Computed values

Ba4NiOs2O12 in R-3m by HSE06 hybrid DFT => calculated band gap 0.78 eV
monoclinic Sr₂Mg₄InGa₃N₈ in P2/m by r2SCAN meta-GGA => formation energy per atom -0.76 eV/atom
CuAlSnS4 in P4122 by r2SCAN meta-GGA => formation energy per atom -0.78 eV/atom
HgCd7Te8 in F-43m, neutral Cd vacancy, site 24g at 0.0 0.25 0.25, Cd-rich by r²SCAN+rVV10 => change in net magnetisation 0.0 μB
Ir2InGe in P4/mmm by AM05 => V/N 15.3 Å3/atom
Bi2O2Se in I4/mmm, on the r2SCAN structure by DD-RSH-CAM with spin-orbit coupling => calculated band gap 0.83 eV
orthorhombic MnCoNi₄ in Pmm2 by DFT (PBEsol) => min. optical phonon freq. at Γ (imag. as negative) 107.4 1/cm
Pb4S3Te in C2/m by PET-MAD-S 1.6 (machine-learned potential) => V/N 28.7 Å3/atom
hexagonal Zn₃GaAl in P6₃mc by r2SCAN meta-GGA => magnitude of the Al quadrupole coupling constant 0.905 MHz, highest Al NQR frequency 0.272 MHz
trigonal CoRe₂O₈ in P3̄m1 by r²SCAN+U+rVV10 shifted to the HSE06 gap => threshold energy for direct absorption of 1 per micrometer 3.95 eV, calculated offset of the absorption onset above the band gap 0.13 eV, threshold energy for direct absorption of 10 per micrometer 4.36 eV, α_dir(589 nm) 0.00 per μm, maximum theoretical PV efficiency for a 0.5-micrometer-thick absorber (direct absorption only) 0.1 %
trigonal FrSb(AsO₄)₂ in P3̄ by r2SCAN meta-GGA => ab-plane hole mass 8.2 m_e, effective hole mass along the crystallographic c axis 2.6 m_e
RuIr5B4 in C2/m by r2SCAN meta-GGA => bandgap calculated with spin–orbit coupling (SOC) 0.00 eV
2H-AuAlO2 in P63/mmc by HSE06 hybrid DFT => calculated smallest valence-to-conduction band separation at the same k-point 2.64 eV
monoclinic Mg₂Ni₃O₈ in C2/m by r²SCAN+U => compression modulus 160 GPa
monoclinic Cd₃HgZn₂Te₆ in Cm by PET-MAD-S 1.6 (machine-learned potential) => min. optical phonon freq. at Γ (imag. as negative) 23.89 1/cm
tetragonal Ba₈Bi₄Zr₃O₂₄ in I4/mmm by r2SCAN meta-GGA (remark: has imaginary modes; without LO-TO splitting) => maximum zone-center phonon frequency (no LO-TO splitting) 772 1/cm
orthorhombic Ba₂Nd₂Fe₄O₁₁ in Cmmm by r²SCAN+U => formation energy per atom -2.60 eV/atom
hexagonal SmZnTl in P6₃/mmc by r2SCAN meta-GGA => Tl 6p PDOS per atom integrated over occupied states 2.9, Tl 6p-band center vs. EF (occupied states) -2.00 eV
BaGa2Se4 in Cccm, holes by r²SCAN + SOC => maximum power factor divided by relaxation time at 300 K 8.8 ×10¹⁰ W/(m K² s), maximum power factor divided by relaxation time at 600 K 23 ×10¹⁰ W/(m K² s), maximum power factor divided by relaxation time at 900 K 31 ×10¹⁰ W/(m K² s)
tetragonal Ba₂CaB₁₈ in P4/mmm by r2SCAN meta-GGA => G 120 GPa, Young's modulus 285 GPa, Poisson's ratio (μ) 0.19, mass per unit volume 3.74 g/cm³, modulus of hydrostatic compression 152 GPa, A^U 0.90
monoclinic CsKVS₃ in C2/m by r²SCAN+rVV10 => mean Bader basin volume V_Bader of Cs 37.6 Å^3, mean Bader basin volume V_Bader of K 22.1 Å^3, mean Bader basin volume V_Bader of V 10.4 Å^3, mean Bader basin volume V_Bader of S 35.9 Å^3
tetragonal ordered Cd₀.₅Zn₀.₅Se in I4̄2d, selenium-on-cadmium antisite defect (SeCd), at the allowed chemical potentials that minimize its formation energy by r²SCAN+rVV10 with HSE06 band edges => formation energy (charge +2, Fermi level at VBM) 0.96 eV, formation energy (charge +1, Fermi level at VBM) 1.02 eV, formation energy (charge 0, Fermi level at VBM) 1.50 eV, formation energy (charge -1, Fermi level at VBM) 3.14 eV, formation energy (charge -2, Fermi level at VBM) 4.86 eV
Sc3ZrNi2 in P4/mmm by HSE06 hybrid DFT => V/N 18.4 Å3/atom
tetragonal V₅Mo₄Mn in P4/mmm by r2SCAN meta-GGA => compression modulus 188 GPa